PBEsol predicts that NbTiCo10 (space group P312) (pressurized to 1.5 GPa) has a magnetic moment of 0.8 μB/atom.
HSE06+D3(BJ) gives NbFeSe2 (space group P2_1/c) a magnetic moment of 0.5 μB/atom.